## Mg-Ag-Al compound Mg₅Ag₄Al in P4/mmm
r2SCAN meta-GGA results
L*: 93
CIELAB a*: -1
CIE b*: 0.00
CIELAB chroma C*: 1

## Mg2NbRh3 in P4/mmm
r2SCAN meta-GGA results
L*: 77
CIELAB a*: -3
CIE b*: 2
CIELAB chroma C*: 4